* orthorhombic TaMnAl [Imma]: r2SCAN with spin-orbit coupling, self-consistent MAE per unit volume K in r2SCAN with self-consistent spin-orbit coupling 5.33 MJ/m³, MAE per magnetic atom (r2SCAN, self-consistent) 1.490 meV